DFT results

Formula; Space group; System; Method; Result
B1 potassium fluoride; -; biaxially strained by +1.6% in the (111) plane, cell otherwise fixed; PBEsol; "strain energy 1.439 meV atom⁻¹; average of the two in-plane principal stresses (tension taken as positive) 1.137 GPa"
Cd3Zn2Se2Te3; No. 44; under biaxial strain of +1% in the (010) plane; PBEsol; "strain energy 1.445 meV atom⁻¹; average of the two in-plane principal stresses (tension taken as positive) 0.795 GPa"
Zr3Co4Ge4; Immm; -0.8% biaxial strain in the (001) plane; PET-OMat-S (machine-learned potential); "strain energy 2.068 meV atom⁻¹; average of the two in-plane principal stresses (tension taken as positive) -2.756 GPa"
Sr2CAs2ClBr; No. 8; -1% uniaxial strain parallel to [010]; WC; "strain energy 0.214 meV atom⁻¹; uniaxial stress (tension positive) -0.199 GPa"
Ba2TlNbO6; No. 148; +1.6% uniaxial strain parallel to [0001]; MACE-MPA-0 (machine-learned potential); "strain energy 1.627 meV atom⁻¹; uniaxial stress (tension positive) 2.063 GPa"
indium mononitride (InN); -; +1.5% [1-100]/[0001] shear strain; PBEsol; "strain energy 0.505 meV atom⁻¹; stress in shear 0.707 GPa"
Mg2Sn5S5Se2; No. 160; under biaxial strain of -0.8% in the (10-10) plane; MACE-MPA-0 (machine-learned potential); "strain energy 0.763 meV atom⁻¹; average of the two in-plane principal stresses (tension taken as positive) -0.635 GPa"
BaMgAu; No. 189; +3% [11-20] uniaxial strain, lateral dimensions fixed; r2SCAN; "strain energy -0.383 meV atom⁻¹; uniaxial stress (tension positive) 0.456 GPa"
carborundum (SiC); No. 12; -2.4% uniaxial strain parallel to [100]; PBE0; "strain energy 8.790 meV atom⁻¹; uniaxial stress (tension positive) -11.00 GPa"
CuNbO3; No. 12; under biaxial strain of +2.4% in the (001) plane; PET-OMAD-S+D3(BJ) (machine-learned potential); "strain energy 4.855 meV atom⁻¹; average of the two in-plane principal stresses (tension taken as positive) 2.358 GPa"
Ga2AlBN4; P-42m; +1.5% shear strain between [100] and [001]; PET-OMat-S (machine-learned potential); "strain energy 1.189 meV atom⁻¹; stress in shear 2.644 GPa"
Ag7Cu; No. 166; under biaxial strain of -3% in the (0001) plane; PET-OMat-S (machine-learned potential); "strain energy 16.46 meV atom⁻¹; average of the two in-plane principal stresses (tension taken as positive) -5.718 GPa"